r²SCAN predicts that RhZnF6 in R-3 has a specific isochoric heat capacity cv at T = 298 K of 0.590 J g⁻¹ K⁻¹. r2SCAN+rVV10 predicts that SnInAuSe3 in Cmcm has a specific isochoric heat capacity cv at T = 298 K of 0.217 J g⁻¹ K⁻¹.